First-principles data

At the the RPA on formation and cohesion (on r2SCAN's orbitals) level, AlTi4N3 MAX phase shows a cohesive energy by the RPA of 5.99 eV per atom.